DFT-r2SCAN gives the Ba<sub>5</sub>ZrN<sub>4</sub>F<sub>2</sub> (100) surface (Amm2) (Ba<sub>2</sub>N termination above ZrN<sub>2</sub>, from the bulk band edges) (remark: The ionisation energy lies outside the usual range, so it may be wrong) a surface IP of 1.8 eV.
r2SCAN+rVV10 with HSE06 band edges gives thallium bismuth sulfide (01-12)/molybdenum diselenide (0001) a VBO (TlBiS<sub>2</sub> − MoSe<sub>2</sub>) of 0.0674 eV and a CBO (TlBiS<sub>2</sub> − MoSe<sub>2</sub>) of -0.937 eV.
AM05 predicts that the tantalum nickel aluminum germanide Ta<sub>2</sub>Ni<sub>4</sub>Al<sub>3</sub>Ge<sub>3</sub> (I4/mmm) has an average volume per atom of 13 Å³/atom.
DFT-HSE06 gives Cs2NpSe2Br2 (I4/mmm) a theoretical bandgap of 1.2 eV.
HSE06 + spin-orbit coupling gives p-type conduction in cubic perovskite cesium cadmium fluoride (Pm-3m, No. 221) a Seebeck coefficient at 300 K and a carrier concentration of 1e+18 cm⁻³ of 696 uV/K, a Seebeck coefficient at 300 K and a carrier concentration of 1e+19 cm⁻³ of 497 uV/K, a Seebeck coefficient at 300 K and a carrier concentration of 1e+20 cm⁻³ of 299 uV/K and a Seebeck coefficient at 300 K and a carrier concentration of 1e+21 cm⁻³ of 105 uV/K.
DFT-r2SCAN predicts that the barium gallium oxide Ba<sub>2</sub>Ga<sub>6</sub>O<sub>11</sub> (Pnnm) has an energy spacing of the two uppermost valence bands of 0.00 eV.
r2SCAN+rVV10 gives non-crystalline Al<sub>0.89</sub>La<sub>0.11</sub>O<sub>0.7</sub>N<sub>0.53</sub> (remark: a learned potential made the glass) a 300 K min. thermal conductivity (Cahill-Pohl) of 1.3 W m⁻¹ K⁻¹, a Cahill-Pohl minimum thermal conductivity at high temperature of 1.7 W m⁻¹ K⁻¹, a longitudinal sound speed c<sub>L</sub> of 7.73 km/s and a S-wave velocity of 4.29 km/s.
r2SCAN+rVV10 predicts that the barium bismuth copper telluride BaBiCuTe<sub>3</sub> (P2<sub>1</sub>/m) has a theoretical direct band gap with SOC of 0.12 eV.
r2SCAN+rVV10 predicts that the bismuth scandium oxide BiSc<sub>3</sub>O<sub>6</sub> (P2<sub>1</sub>/m) has a net magnetic moment μ of 0.0 Bohr magnetons per atom.
DFT-r2SCAN gives ZrFe2B2 (I4/mmm) (remark: metallic, and in good metals electrons carry most of the heat) a bulk/shear modulus ratio of 1.59, a v<sub>l</sub> of 7.64 km/s, a v<sub>t</sub> of 4.47 km/s, an average sound velocity of 4.96 km/s, a Debye temp. of 670 K and a κ<sub>L</sub>,min of 1.9 W m⁻¹ K⁻¹.
optB88-vdW predicts that TaMo3Pt2Co2 (Fmm2) has an electronic DOS in a window of about ±0.2 eV centered on the Fermi energy of 0.708 states/eV per atom.
r2SCAN with HSE06 band edges predicts that Se vacancy in BaCuSeF (P4/nmm) (in the growth that favours it most) has a defect formation energy E^f for a mid-gap Fermi level of 2.38 eV.